PET-OMAD-S (machine-learned potential) predicts that skutterudite LaRu₄Sb₁₂ (+0.75% uniaxial strain along [001]) has a total energy per atom referenced to zero strain of 0.648 meV atom⁻¹ and a uniaxial stress σ (positive in tension) of 1.155 GPa.
DFT-r2SCAN predicts that Pb₆S₅Se [C2/m] (+1.6% uniaxial strain along [100]) has a total energy per atom referenced to zero strain of 1.343 meV atom⁻¹ and a uniaxial stress σ (positive in tension) of 1.025 GPa.
AM05 predicts that MgSSeZn [R3m] (+1% biaxial strain in the (10-10) plane) has a total energy per atom referenced to zero strain of 1.276 meV atom⁻¹ and an average in-plane normal stress (+ tensile, − compressive) of 0.888 GPa.
PET-OMAD-S (machine-learned potential) predicts that BaNi₄Si₄Sr₃ [I4mm] (+0.75% biaxial strain in the (100) plane) has a total energy per atom referenced to zero strain of 11.08 meV atom⁻¹ and an average in-plane normal stress (+ tensile, − compressive) of 0.178 GPa.
MS2 gives CuAu-I ordered InGaAs2 [P-4m2] (+1% uniaxial strain along [001]) a total energy per atom referenced to zero strain of 0.641 meV atom⁻¹ and a uniaxial stress σ (positive in tension) of 0.803 GPa.
PET-OMat-S (machine-learned potential) gives CsF₅K₂Rb₂ [C2/m] (-3% uniaxial strain along [001], other dimensions held) a total energy per atom referenced to zero strain of 2.741 meV atom⁻¹ and a uniaxial stress σ (positive in tension) of -1.255 GPa.
DFT-r2SCAN gives HT-TiPtGe [Pnma] (-0.75% biaxial strain in the (001) plane) a total energy per atom referenced to zero strain of 1.840 meV atom⁻¹ and an average in-plane normal stress (+ tensile, − compressive) of -2.245 GPa.
SG4 gives F₄LiRh [Cmmm] (+2.4% uniaxial strain along [010]) a total energy per atom referenced to zero strain of -0.177 meV atom⁻¹ and a uniaxial stress σ (positive in tension) of 0.510 GPa.
DFT-PBEsol gives 10H-ZnS [P63mc] (+0.75% biaxial strain in the (11-20) plane) a total energy per atom referenced to zero strain of 0.941 meV atom⁻¹ and an average in-plane normal stress (+ tensile, − compressive) of 1.048 GPa.
MACE-MPA-0+D3(BJ) (machine-learned potential) gives Al₂Ca₂Se₅ [P3̄m1] (+1.5% biaxial strain in the (0001) plane, other dimensions held) a total energy per atom referenced to zero strain of 3.425 meV atom⁻¹ and an average in-plane normal stress (+ tensile, − compressive) of 1.371 GPa.
DFT (LDA) gives GaNbO₄ (gallium niobate) [I4̄] (+1% uniaxial strain along [110]) a total energy per atom referenced to zero strain of 0.218 meV atom⁻¹ and a uniaxial stress σ (positive in tension) of 0.299 GPa.
PET-OMat-S (machine-learned potential) gives wurtzite cadmium sulphide (-0.5% uniaxial strain along [1-100]) a total energy per atom referenced to zero strain of 0.094 meV atom⁻¹ and a uniaxial stress σ (positive in tension) of -0.237 GPa.
DFT-r2SCAN gives MgZn4SeTe4 [Imm2] (+2.4% uniaxial strain along [001]) a total energy per atom referenced to zero strain of 2.121 meV atom⁻¹ and a uniaxial stress σ (positive in tension) of 1.027 GPa.
DFT-PBEsol predicts that AlAs₅Ga₆N₂ [Cm] (-3.6% uniaxial strain along [010]) has a total energy per atom referenced to zero strain of 9.958 meV atom⁻¹ and a uniaxial stress σ (positive in tension) of -4.834 GPa.
GFN1-xTB (tight binding) predicts that SnSi7 [R3] (+4.5% biaxial strain in the (0001) plane) has a total energy per atom referenced to zero strain of 35.28 meV atom⁻¹ and an average in-plane normal stress (+ tensile, − compressive) of 5.646 GPa.
GFN1-xTB (tight binding) predicts that Sn2Ge2Si3 [R3m] (+1.6% biaxial strain in the (0001) plane) has a total energy per atom referenced to zero strain of 4.077 meV atom⁻¹ and an average in-plane normal stress (+ tensile, − compressive) of 1.599 GPa.